formula, symmetry, case, method, remark, result
TiMn2, P63/mmc, -, r²SCAN+SOC, -, orbital magnetic moment of titanium with spins along the a axis -0.006 Bohr magnetons; Ti orbital moment for magnetization along [120] -0.005 Bohr magnetons
ordered Mg0.75Hg0.25O, P-6m2, -, GGA-PBEsol, -, K_0 116 GPa
hexagonal MoS2(0001) deposited on cubic ZrO2(111), -, -, r²SCAN+rVV10, -, ideal work of separation 0.36 J/m2; d_min (film–substrate) 3.11 angstrom; interfacial dipole -0.02 eV
Li3BiO4, I-43m, -, r²SCAN, -, volume per atom 10.2 A^3/atom
C14H13N3O7Zn, P-1, -, r²SCAN+rVV10, -, E_above_hull 296 meV atom⁻¹; cohesive energy of the solid 4.93 eV/atom; theoretical density 1.82 g/cm³
Ti3GaO, Cmcm, -, r²SCAN, -, spectral reflectance R(λ) at 450 nm 49 %; spectral reflectance R(λ) at 550 nm 52 %; spectral reflectance R(λ) at 633 nm 52 %; spectral reflectance R(λ) at 650 nm 52 %
CaCo2B2N, I4/mmm, -, HSE, doubtful: the cell isn't fully relaxed, volume per atom 10.9 A^3/atom
Mg6NiPtPd4, I4/mmm, -, GGA-PBEsol, -, volume per atom 15.2 A^3/atom
Sr4ZnAl, P4/mmm, -, GGA-PBEsol, without LO-TO splitting, highest Γ-point phonon frequency 188 1/cm
Li3AlAs2, Ibam, -, r²SCAN, -, Pugh's ratio B/G 1.95; v_l 4.43 km/s; speed of sound (transverse waves) 2.44 km/s; average sound velocity 2.72 km/s; Debye temp. 310 K; theoretical minimum κ_L 0.76 W/mK
Sc4MgAg, P4/mmm, -, r²SCAN, -, CIE L* 80; CIELAB red-green coordinate a* -4; yellowness (b*) 6; chroma (C*_ab) 7
Ba2V3MoAs4, P4/nmm, "double counting: fixed, bands: pbesol, kelvin: 600", "PBEsol+DMFT at 600 K with a fixed double counting, paramagnetic", -, "DMFT-calculated electronic gap of the paramagnet 0.0 eV; DMFT mass enhancement 1.68; DMFT-calculated electronic heat capacity coefficient per f.u. 32.5 mJ/(mol K²); DMFT long-time local moment along one axis in the paramagnetic state, maximum over sites 0.75 Bohr magnetons; highest DMFT-calculated instantaneous local moment along the quantization axis 2.04 Bohr magnetons"